Task: estimate the r²SCAN+U result for Li2NiW2O8 (P-1).
Answer: hull distance 0.0 meV atom⁻¹ and calculated density 7.04 g/cc

Task: estimate the r²SCAN result for ScAg3 (Pmmn).
Answer: phonon energy at which the cumulative resistivity at 77 K reaches 50% of its total 11 meV

Q: What does r²SCAN give for Yb2Cd(BO3)2 (C2/m)?
A: The calculated band gap is 0.00 eV.

Task: estimate the r²SCAN result for MgCu9In2 (R-3m).
Answer: imaginary part of the interband dielectric function at 0.5 eV 151, imaginary part of the interband dielectric function at 0.75 eV 63, imaginary part of the interband dielectric function at 1 eV 22, imaginary part of the interband dielectric function at 1.25 eV 11, imaginary part of the interband dielectric function at 1.5 eV 10 and imaginary part of the interband dielectric function at 2 eV 13

Task: estimate the rMS-RPBEl result for Au3Mg4 (I4/mmm) ((110) in-plane biaxial strain of +2.4%).
Answer: average DOS within approximately ±0.2 eV of the Fermi level 0.312 states/eV per atom

Task: estimate the r²SCAN+rVV10 with HSE06 band edges result for P on S's site in Sb2AsS2 (C2/m) (site 4i at 0.2 0 0.74, in the growth that favours it most).
Answer: E_form at the VBM (q = +1) 1.17 eV, E_form at the VBM (q = 0) 0.66 eV and E_form at the VBM (q = -1) 0.66 eV

Task: estimate the r²SCAN result for a neutral Ni vacancy (site 1 of 2) in CuNi2GeO6 (R3) (40-atom cell, from the pure elements) (remark: doubtful: the cells may be in different spin or electronic states, so their differences needn't come from the stated change).
Answer: formation energy E_f 4.32 eV

Q: What does r²SCAN give for ordered Zr0.5Ti0.5Pd2 (Cmcm)?
A: The average QTAIM atomic volume of Zr is 13.1 Å³, the average QTAIM atomic volume of Ti is 10.3 Å³ and the average QTAIM atomic volume of Pd is 18.2 Å³.

Task: estimate the HSE06 result for valence-band holes in zircon-type NdVO4.
Answer: S (300 K, doping 1e+18 cm⁻³) 772 uV/K, S (300 K, doping 1e+19 cm⁻³) 574 uV/K, S (300 K, doping 1e+20 cm⁻³) 377 uV/K and S (300 K, doping 1e+21 cm⁻³) 191 uV/K

Task: estimate the PBEsol+SOC result for an antimony-for-gold substitution (Sb_Au) in Ti3AuH3 (Pm-3n) (substituted fraction x = 1/4).
Answer: ΔE_sub 0.10 eV

Task: estimate the PET-OMat-S (machine-learned potential) result for In4Al2PSb5 (P3m1).
Answer: lowest zone-center optical phonon frequency (negative if imaginary) 22.34 cm⁻¹

Task: estimate the r²SCAN+U result for CaMnAs2O7 (P21/c).
Answer: enthalpy of formation -2.06 eV atom⁻¹

Q: What does AM05+SOC give for LaCoAs (I41md)?
A: The average DOS within approximately ±0.2 eV of the Fermi level is 1.025 states/eV per atom, the maximum site-projected spin moment is 0.300 Bohr magnetons and the largest orbital moment magnitude on any atom is 0.033 Bohr magnetons.

Q: What does r²SCAN give for the (10-11) surface of Sr3GaRhO6 (R-3c) (ending in half a plane of Rh over O)?
A: The unoccupied surface-state depth (E_c − E_ss) is 2.48 eV and the mean in-plane tensile surface stress is -0.5 N/m.

Task: estimate the HSE06 result for the scandium-indium pair (Sc_Hf–In_Hf) in monoclinic HfO2 (P2_1/c).
Answer: binding energy (energy cost of separating the pair) for Fermi level in the middle of the gap -0.17 eV, binding energy (energy cost of separating the pair) for Fermi level at the conduction band minimum -0.17 eV and binding energy (energy cost of separating the pair) for neutral defects 0.20 eV

Task: estimate the PBEsol+DMFT result for spinel ZnTi2O4.
Answer: largest persistent d-electron local moment in the paramagnet 0.375 Bohr magnetons, largest instantaneous d-shell moment m_inst 1.346 Bohr magnetons and ratio of the quasiparticle effective mass to the band mass 1.680

Q: What does r²SCAN+U give for Sr4Fe3RuO12 (P4/mmm)?
A: The J_s is 0.50 T and the degree of spin polarisation at the Fermi energy is -21 %.

Q: What does r²SCAN+U give for Mg2VO3 (P-3m1)?
A: The rms vibrational amplitude of magnesium along a single axis at T = 298 K is 0.063 Å, the rms vibrational amplitude of vanadium along a single axis at T = 298 K is 0.057 Å and the rms vibrational amplitude of oxygen along a single axis at T = 298 K is 0.064 Å.

Q: What does r²SCAN with HSE06 band edges give for the interface between CaAl2 and InAlAs2 (001) (remark: this method failed its lab check)?
A: The n-SBH is 0.16 eV and the p-SBH is 1.20 eV.

Task: estimate the HSE06 result for CrV2Se2S4 (Pc).
Answer: calculated smallest direct gap 0.23 eV

Task: estimate the r²SCAN with HSE06's shift result for 74ZnO-14SnO2-12MgO glass (mol%) (remark: a learned potential made the glass).
Answer: n (λ = 633 nm) 2.036

Q: What does r²SCAN+rVV10 give for NiCoSe4 (C2/m)?
A: The C44 is 30.2 GPa, the C55 is 30.4 GPa, the C66 is 28.8 GPa, the C15 is -10.0 GPa, the C25 is -20.1 GPa and the C35 is -29.8 GPa.

Q: What does r²SCAN give for Ag3VTe4 (P-43m)?
A: The a-axis lattice constant is 6.409 Å, the calculated density is 5.583 g/cc and the mean nearest-neighbour distance is 2.654 Å.

Q: What does r²SCAN+U give for MnAsO4 (P2_1/c)?
A: The ratio of bulk to shear moduli (K/G) is 1.60, the longitudinal sound velocity is 5.50 km/s, the v_t is 3.21 km/s, the mean sound speed is 3.56 km/s, the Debye temperature is 463 K and the minimal lattice thermal conductivity (k_min) is 1.3 W/m·K.

Task: estimate the optB88-vdW result for HgInTeI (P3m1) (under biaxial strain of +1.6% in the (0001) plane, other dimensions fixed).
Answer: strain-induced change in total energy 3.344 meV atom⁻¹ and average in-plane stress (tensile positive) 0.825 GPa

Task: estimate the r²SCAN+rVV10 with HSE06 band edges result for Na on Dy's site in NaDySe2 (R-3m) (in the growth that favours it most) (remark: further charges may be stable).
Answer: formation energy with the Fermi level at midgap -0.15 eV

Q: What does r²SCAN give for Sc5ZrAl3 (P63/mcm)?
A: The net magnetization is 0.11 μB per atom.

Q: What does r²SCAN with spin–orbit coupling give for electrons as charge carriers in Rb2C6O4Br2·2H2O (P2_1/c) (remark: The undoped crystal's own electrons and holes change the coefficient by 10 μV/K or more up to 10¹⁸ per cm³ at 900 K, and the second set's often at heavier doping and lower temperature too. Those values hang on the gap, and on giving electrons and holes the same relaxation time. r2SCAN usually makes a gap too narrow. HSE06 gives these bands a gap of 2.29 eV; The electrons are so heavy that they may hop rather than move in bands, which the calculation assumes)?
A: The (S²σ/τ)_max at T = 300 K is 4.7 ×10¹⁰ W/(m K² s), the (S²σ/τ)_max at T = 600 K is 5.5 ×10¹⁰ W/(m K² s) and the (S²σ/τ)_max at T = 900 K is 5.0 ×10¹⁰ W/(m K² s).

Task: estimate the r²SCAN result for TiVCu4Zn2 (P4/mmm).
Answer: net magnetization 0.00 μB per atom

Task: estimate the r²SCAN+rVV10 result for cubic TbMg (110) covered by cubic rhodium (110).
Answer: ideal work of separation 4.51 J/m², shortest interfacial contact distance 2.63 Å and contact potential difference Φ(Rh) − Φ(TbMg) 0.830 eV

Q: What does r²SCAN+rVV10 give for Si0.36Al0.33Sr0.31O0.731N0.529 glass (remark: a learned potential made the glass)?
A: The mass density (ρ) is 3.473 g/cc, the Young's modulus is 106 GPa, the average cation coordination number is 4.86, the avg. bond length is 2.135 Å and the ΔE_f is -2.36 eV atom⁻¹.

Q: What does r²SCAN give for AlV3C2N2 (P-6m2) (remark: doubtful)?
A: The enthalpy of formation is -0.66 eV atom⁻¹.